DFT results

At the PET-OMAD-S (machine-learned potential) level, tetragonal ordered Si₀.₅Ge₀.₅ (#119) shows a unit cell volume of 66.52 Å³ and a number of atoms in the cell of 4.